| crystal | space group | method | result |
|---|---|---|---|
| intermetallic V5Ru6Pt | Immm | r²SCAN | product of resistivity and electron mean free path along the least favourable axis 26.6 ×10⁻¹⁶ Ω m² |
| CuMnAm2O6 (copper manganese americium oxide) | P21/c | r²SCAN+U | Cu local moment -0.58 Bohr magnetons; Mn local moment 2.81 Bohr magnetons; Am local moment 5.29 Bohr magnetons |
| SnZnGe2O6 | R3 | rev-vdW-DF2 | median of the optical transition energies 7.232 eV |
| intermetallic LaPd2Al | P63/mmc | r²SCAN | average Bader charge of La 1.55 e; average Bader charge of Pd -1.46 e; average Bader charge of Al 1.37 e |